Calculated properties

According to DFT (r2SCAN), amorphous Ge25As5Se47Te23 (remark: a learned potential made the glass) has a static dielectric constant of 13.812. According to DFT (r2SCAN), amorphous Si52C40N8 at 2.439 g/cm³ (remark: a learned potential made the glass) has a static dielectric constant of 11.918. At the DFT (r2SCAN) level, glassy Si0.6N0.4:H (10 at.% H, 2.268 g/cc) (remark: a learned potential made the glass) shows a static dielectric constant of 10.107. According to DFT (r2SCAN), glassy SiMgON (31.3 at.% Si, 9.4 at.% Mg, 33.8 at.% O and 25.5 at.% N) (remark: a learned potential made the glass) has a static dielectric constant of 7.648. At the DFT (r2SCAN) level, glassy IGZO (Ga:In:Zn = 65:27:8) (remark: a learned potential made the glass) shows a static dielectric constant of 14.230. According to DFT (r2SCAN), glassy tin zirconium zinc gallium oxide (Zr/(Sn+Zr+Zn+Ga) = 0.29, Zn/(Sn+Zr+Zn+Ga) = 0.1, Ga/(Sn+Zr+Zn+Ga) = 0.07) (remark: a learned potential made the glass) has a static dielectric constant of 15.306. According to DFT (r2SCAN), glassy IGTO (In:Sn:Ga = 56:27:17) (remark: a learned potential made the glass) has a static dielectric constant of 15.392. According to DFT (r2SCAN), glassy zinc tin gallium oxide (Zn0.76Sn0.18Ga0.06O1.21) (remark: a learned potential made the glass) has a static dielectric constant of 13.148.